DFT results

* rhombohedral Au4ZnGa2 (R-3m): r²SCAN volume 17 Å³ per atom
* cubic Mn2CoAl (F-43m), +1.5% biaxial strain in the (110) plane: r²SCAN+rVV10 (remark: doubtful: the run may have ended in a false, metastable or unconverged electronic or spin state) volume 13 Å³ per atom
* Fe3Mo3Ge2 (R32): HSE06 (remark: doubtful) volume 14 Å³ per atom
* Lu2Te3 (P21/m): r²SCAN volume 34 Å³ per atom
* orthorhombic AlSbO4 (Cmmm): r²SCAN volume 10 Å³ per atom
* monoclinic Pd8Ge2Se (C2/m): r²SCAN volume 15 Å³ per atom
* rhombohedral Ga3AlB3N7 (R3m): r²SCAN volume 9 Å³ per atom
* I2Br (C2), -1% uniaxial strain along [100]: r²SCAN+D3(BJ) volume 40 Å³ per atom
* tetragonal Sc5PtCu4 (P4/mmm): r²SCAN volume 17 Å³ per atom
* NaPbRhH6 (F-43m): WC volume 11 Å³ per atom
* tetragonal Ba5Y8Mn4O21 (I4/m): r²SCAN+U volume 15 Å³ per atom
* tetragonal VZnAl2 (P4/mmm): r²SCAN volume 14 Å³ per atom